Computed values

Formula, Symmetry, Theory, Result
Cd2SeTe, P3m1, PBE+D3+U, cell volume 126.8 Å³; number of formula units Z 1; volume per atom 31.71 Å³
Sr2Sb, I4/mmm, DFT (PBEsol), unit cell volume (Z = 4) 432.1 Å³
Cs2NaAl3F12, #166, DFT (PBE), volume of the unit cell (hexagonal axes) 824.0 Å³; number of formula units Z 3
MgCo2O3, Cmc21, CHGNet 0.3.0 (machine-learned potential), volume of the conventional unit cell 294.7 Å³; number of formula units Z 4